compound  space group  functional  remark  total spin moment [μB per formula unit]
HfTa2N4H2  R-3m  GGA-PBEsol  -  0.00
Ta$_2$RuAu  Pmma  r²SCAN  -  0.00
Cs$_4$CuGaSe$_4$  I222  r²SCAN+rVV10  -  0.00
V$_2$Fe$_2$PtNi$_3$  I4mm  GGA-PBEsol  another spin order may be lower  6.36
Pb$_{15}$CdO$_{16}$  Cm  HSE06+D3  -  0.00
Y$_2$IrO$_6$  P4$_2$/mnm  r²SCAN  -  0.00
Mg$_2$ZrCu  I4/mmm  r²SCAN  -  0.00
cubic strontium nickelate  -  rev-vdW-DF2+SOC  doubtful  1.03